Computed values

crystal & space group & functional & remark & electrical conductivity per relaxation time σ/τ of the undoped material at 600 K [×10¹⁸ per Ω m s] & electrical conductivity per relaxation time σ/τ of the undoped material at 900 K [×10¹⁸ per Ω m s] \\
\hline
perovskite LaO3Rh & - & r²SCAN + spin-orbit coupling & The undoped crystal's own electrons and holes change the coefficient by 10 μV/K or more up to 10¹⁸ per cm³ at 600 K and up to 10¹⁹ at 900 K, and the second set's often at heavier doping and lower temperature too. Those values, of which some even have their sign reversed, hang on the gap, and on giving electrons and holes the same relaxation time. r2SCAN usually makes a gap too narrow. HSE06 gives these bands a gap of 2.12 eV & 0.0038 & 0.11 \\
BeAs2 & P21/c & r²SCAN + spin-orbit coupling & The undoped crystal's own electrons and holes change the coefficient by 10 μV/K or more up to 10¹⁸ per cm³ at 900 K, and the second set's often at heavier doping and lower temperature too. Those values hang on the gap, and on giving electrons and holes the same relaxation time. r2SCAN usually makes a gap too narrow. HSE06 gives these bands a gap of 1.40 eV & 0.00077 & 0.033 \\